{"formula": "Zr₆HfAl", "sg": "#187", "xc": "PBEsol", "unit cell volume [Å³]": 171.1, "number of atoms in the cell": 8}
{"formula": "IrRh₄Al₅", "sg": "#83", "xc": "PET-OMat-S (machine-learned potential)", "volume of the conventional unit cell (10 atoms) [Å³]": 135.5}
{"formula": "RbSbO3", "sg": "P6322", "xc": "r²SCAN+rVV10", "unit cell volume [Å³]": 326.8, "number of atoms in the cell": 20}
{"formula": "Gd5Pb3", "sg": "P63/mcm", "xc": "r2SCAN", "cell volume [Å³]": 488.8, "number of formula units Z": 2, "volume per atom [Å³]": 30.55}
{"formula": "Au32SeS15", "sg": "P-43m", "xc": "B3LYP", "unit cell volume [Å³]": 1272, "number of formula units Z": 1}
{"formula": "tetragonal SiS2", "sg": "I-42d", "xc": "PBEsol", "unit cell volume (Z = 4) [Å³]": 260.5}
{"formula": "ScAl₂B₃N₆", "sg": "#157", "xc": "WC", "unit-cell volume (12 atoms) [Å³]": 105.9}
{"formula": "Zr₅Ta", "sg": "#189", "xc": "r²SCAN-L", "volume of the conventional unit cell [Å³]": 134.9, "number of formula units Z": 1}
{"formula": "Zr₂V₃Cu", "sg": "#166", "xc": "GAM", "unit cell volume (hexagonal axes) [Å³]": 298.8, "number of atoms in the cell": 18}
{"formula": "Ca₂P₂Se₆", "sg": "#148", "xc": "HSE06", "volume of the unit cell (hexagonal axes) [Å³]": 906.3, "number of atoms in the cell": 30}
{"formula": "Mg4In3Ge", "sg": "P4/mmm", "xc": "PET-OMat-S (machine-learned potential)", "unit-cell volume [Å³]": 180.5, "number of formula units Z": 1}
{"formula": "CsNpSe₂F", "sg": "#11", "xc": "r²SCAN+rVV10", "unit cell volume [Å³]": 316.5, "number of atoms in the cell": 10, "volume per atom [Å³]": 31.65}
{"formula": "Sm2Hf2O7", "sg": "Fd-3m", "xc": "r2SCAN", "unit-cell volume (Z = 8) [Å³]": 1186}
{"formula": "LaAu₄", "sg": "#139", "xc": "r2SCAN", "cell volume V [Å³]": 217.4, "number of atoms in the cell": 10, "volume per atom [Å³]": 21.74}
{"formula": "bismuth telluride", "sg": "#166", "xc": "r2SCAN", "conventional cell volume (hexagonal axes) [Å³]": 504.4, "number of formula units Z": 3}
{"formula": "alpha-cristobalite SiO2", "sg": "P41212", "xc": "rigid-ion Morse (force field)", "volume of the conventional unit cell (Z = 4) [Å³]": 159.4}